DFT results

| Formula | Symmetry | Case | Method | Remark | Result |
|---|---|---|---|---|---|
| Y2H4Se | R-3m | - | r²SCAN | - | volume 12.6 Å³/atom |
| Sc6In5Al | Cmmm | - | r²SCAN | - | states at the Fermi level per eV per atom of its element (Sc 3d) 0.81; states at the Fermi level per eV per atom of its element (In 5s) 0.019; states at the Fermi level per eV per atom of its element (In 5p) 0.19; states at the Fermi level per eV per atom of its element (Al 3p) 0.18 |
| ThSiTe | #139 | - | r2SCAN+rVV10 | - | shear modulus 47 GPa; Young's modulus 119 GPa |
| NdGaO3(100)/GdScO3(100) stack | - | - | r2SCAN+rVV10 | - | work of separation 3.25 J/m²; shortest distance across 1.98 Å; interface dipole 0.51 eV |
| Na3BN2 | #14 | - | r²SCAN | - | electron Frohlich coupling 2.20; electron polaron binding 109 meV; electron polaron mass 0.70 m_e; hole Frohlich coupling 6.07; mean longitudinal polar phonon 48 meV |
| C19H14F3OP | #2 | - | r2SCAN+rVV10 | - | energy above hull 221 meV/atom; cohesive energy 5.20 eV/atom; density 1.53 g/cm³ |
| MnLa2O2Se2 | #36 | - | r²SCAN | - | rms displacement along one axis at 298 K (La) 0.081 Å; rms displacement along one axis at 298 K (Mn) 0.124 Å; rms displacement along one axis at 298 K (O) 0.087 Å; rms displacement along one axis at 298 K (Se) 0.100 Å |
| CuHfSiAs | #129 | - | PBEsol+SOC | - | phonon energy below which half of the resistivity at 77 K lies 15 meV |
| InUBr6 | R-3 | - | r2SCAN+U | - | field gradient Vzz (In) 0.23 ×10²¹ V/m²; field gradient's asymmetry (In) 0.17; quadrupole coupling size (In) 4.22 MHz; highest NQR line (In) 0.701 MHz; field gradient Vzz (Br) 14.1 ×10²¹ V/m²; field gradient's asymmetry (Br) 0.39 |
| Ca3AlN3 | P21/c | N vacancy, site 4e at 0.34 0.07 0.68 | r2SCAN with HSE06 band edges | - | transition level above valence band (0/-1) 3.38 eV; transition level below conduction band (0/-1) 0.26 eV |
| BiScBa2N6 | #123 | 2 + 2 superlattice | HISS | doubtful: the cells may be in different spin or electronic states, so their differences needn't come from the stated change | density of states within about 0.4 eV of the Fermi level 0.576 states/eV per atom |
| Bi2Sr4O | #139 | - | r2SCAN+rVV10 and r2SCAN | - | mean electronic permittivity 8.12 |
| ScAg2O4 | I41/a | -2% biaxial strain in the (001) plane | GGA-PBEsol | - | energy relative to the unstrained cell 8.291 meV/atom; mean in-plane stress, positive in tension -5.682 GPa |
| AuRb3Ge4 | #59 | antimony dopant on a germanium site (SbGe), site 4f at 0.55 0.25 0.56, in the growth that favours it most | r2SCAN with HSE06 band edges | further charges may be stable | formation energy with Fermi level at valence band top (charge +1) -0.15 eV |
| SnIn2ZnN4 | #121 | - | HSE | without LO-TO splitting | top optical phonon 650 cm-1 |
| BaCaCu2Zn2 | P-3m1 | - | r²SCAN | - | nearest neighbours (Cu–Zn) 2.55 Å; nearest neighbours (Ca–Cu) 3.05 Å; nearest neighbours (Ba–Zn) 3.52 Å |